Calculated properties

LDA run on Lu2Ge2O5 (P-3m1), on the lattice of Sc2Ge2O5 finished: hole eff. mass (directional harmonic avg.) = 1.096 m_0
r²SCAN run on K3Sr(BO3)2 (P-3m1) finished: principal component of the electric field gradient at the strontium site = -2.34 ×10²¹ V/m², ηQ(Sr) = 0.00, unsigned quadrupole coupling constant (QCC) of Sr = 17.3 MHz, highest-frequency Sr NQR line = 2.88 MHz, principal component of the electric field gradient at the boron site = 2.69 ×10²¹ V/m², ηQ(B) = 0.00
r²SCAN run on As4 Ca1 Os2 Ru2 Sr1 (C222) finished: B0 = 77 GPa
r²SCAN run on Al2 S1 Zr4 (C2/m) finished: mean imaginary dielectric constant ε₂ due to interband transitions at wavelengths of 800 to 2500 nm = 27
PET-OMat-S (machine-learned potential) run on Ir1 La1 P1 Si1 (P4/nmm) finished: Hill shear modulus = 64.27 GPa, aggregate Young's modulus Y (VRH) = 160.4 GPa, elastic stiffness c11 = 218.3 GPa, elastic stiffness c12 = 97.32 GPa, elastic stiffness c13 = 40.32 GPa, elastic stiffness c33 = 179.2 GPa
WC run on N2 Nb1 V1 (Fdd2) (remark: doubtful: it includes the strain energy of another functional's geometry) finished: energy relative to the ordered Imm2 structure = 6.613 meV/atom
r²SCAN run on Ni2 Rh3 V3 (Immm) finished: E_form = -0.32 eV atom⁻¹
r²SCAN run on Bi1 Ti7 (I4/mmm) finished: normalized volume derivative of the magnetic moment, (V/M)(dM/dV) = 3.70, inverse volume compressibility = 107 GPa
GGA-PBEsol run on Cd1 Hg1 Te3 Zn1 (Cm) finished: lowest Γ-point phonon frequency excluding acoustic modes (imaginary reported as negative) = 28.00 cm^-1, isotropic average of the lattice thermal conductivity tensor at 300 K = 2.097 W m⁻¹ K⁻¹, lattice thermal conductivity (κxx + κyy + κzz)/3 at 300 K with one isotope per element = 2.110 W m⁻¹ K⁻¹
r²SCAN run on Fe1 Ni1 Rh1 (I4mm) finished: perceptual lightness L* = 82, CIELAB a* = 2, b* (CIELAB color) = -1, C* = 2
GGA-PBEsol run on Y3CuAl3Ge2 (P-62m), (10-10) surface, 18.1 Å film finished: electron work function = 3.04 eV
r2SCAN+rVV10 run on Bi2 Ca6 N1 S1 (Fm-3m) finished: intraband plasma frequency = 2.68 eV, root-mean-square Fermi velocity = 4.63 ×10⁵ m/s, ρ0λ product = 32.8 ×10⁻¹⁶ Ω m²
r²SCAN run on Pd2Cu13 (P-1) finished: per-atom electron population of the occupied Pd(4d) states = 9.5, Pd 4d-band center vs. EF (occupied states) = -3.17 eV, per-atom electron population of the occupied Cu(3d) states = 9.8, Cu 3d-band center vs. EF (occupied states) = -2.87 eV
r2SCAN+rVV10 with HSE06 band edges run on Pm-3m RuAl(110) on Pnma SnSe(100) (remark: this method failed a lab check: a barrier's change between two metals on one substrate) finished: barrier height ΦBn = 0.147 eV, barrier height ΦBp = 0.836 eV
r2SCAN with HSE06 band edges run on α-Ga4GeO8 (C2/m), Si-for-Ga substitution, Wyckoff 4i, x = 0.46, y = 0, z = 0.28, growth conditions giving the defect its lowest formation energy finished: defect formation energy at mid-gap = -0.71 eV
r²SCAN run on isokite (CaMg(PO4)F) finished: energy above the convex hull = 0.0 meV/atom, cohesive energy = 5.66 eV atom⁻¹, mass density = 3.26 g/cc; vs experimental value: density = 3.24 g/cm³ (isokite)
r²SCAN run on Ge3 W5 (I4/mcm), (101) face finished: surface energy γ = 1.56 J/m2
mBEEF run on C1 Hf1 Si1 Ti1 (Pm) finished: density of states within about 0.4 eV of the Fermi energy = 0.377 states/eV per atom
HSE06 run on F4 Pd1 Zn1 (I-4) finished: theoretical bandgap energy = 2.59 eV
r²SCAN run on Al2 Au1 Ca1 Zn1 (I4mm) finished: intraband plasma frequency = 6.27 eV, root-mean-square Fermi velocity = 8.85 ×10⁵ m/s, ρ0λ product = 11.4 ×10⁻¹⁶ Ω m², lowest Drude plasma frequency = 6.02 eV, max. plasma freq. = 6.39 eV, ρ0λ along the best axis = 10.6 ×10⁻¹⁶ Ω m²
r2SCAN+rVV10 run on Bi1 Ru1 Se1 (P21/c) finished: shear modulus G = 77 GPa, Young's modulus (Y) = 190 GPa
r2SCAN+U run on Ca1 Co2 La3 O8 (Cm) finished: theoretical bandgap energy = 0.64 eV
r²SCAN run on Au3 Mn1 Zn4 (I4/mmm) (remark: elastically unstable) finished: C11 = 187 GPa, C12 = 57.4 GPa, C13 = 107 GPa, C33 = 151 GPa, C44 = 54.2 GPa, C66 = -1.7 GPa
r2SCAN+rVV10 run on tetragonal SnF4(001) covered by cubic SiC2N4(100) finished: smallest cross-interface atomic separation = 1.59 Å